Computed values

When monoclinic Ge3SeS5 [Cc, No. 9] is calculated with a learned potential, harmonic, on a structure that the potential relaxed and DFT didn't, the ratio of the lowest phonon gap's upper edge to its lower (1 if there is no gap) by a learned potential is 1.19, the zero-point energy by a learned potential is 43.1 meV per atom and the vibrational entropy at 298 K by a learned potential is 272.7 J/(mol K). When tetragonal Ti4NiBe [P4/mmm, No. 123] (element: Be) is calculated with PET-OMat, harmonic (on a structure that the potential relaxed and DFT didn't), the ratio of the lowest phonon gap's upper edge to its lower (1 if there is no gap) by a learned potential is 1.27, the zero-point energy by a learned potential is 41.4 meV per atom, the vibrational entropy at 298 K by a learned potential is 167.4 J/(mol K), the harmonic heat capacity at 298 K by a learned potential is 133.8 J/(mol K), the mean frequency of Be's vibrations by a learned potential is 388 cm⁻¹ and the root-mean-square displacement of Be along one axis at 298 K by a learned potential is 0.112 Å. When orthorhombic Ba2InO2N [Cmc21, No. 36] is calculated with a learned potential, harmonic, on a structure that the potential relaxed and DFT didn't, the ratio of the lowest phonon gap's upper edge to its lower (1 if there is no gap) by a learned potential is 1.11, the zero-point energy by a learned potential is 44.1 meV per atom and the vibrational entropy at 298 K by a learned potential is 172.2 J/(mol K). We ran PET-MAD, harmonic, on a structure that the potential relaxed and DFT didn't on TlGaSn2Se6 [P1] (element: Tl) and found that its ratio of the lowest phonon gap's upper edge to its lower (1 if there is no gap) by a learned potential is 1.47, its zero-point energy by a learned potential is 23.4 meV per atom, its vibrational entropy at 298 K by a learned potential is 455 J/(mol K), its mean frequency of Tl's vibrations by a learned potential is 22 cm⁻¹ and its mean force constant of Tl by a learned potential is 8 N/m.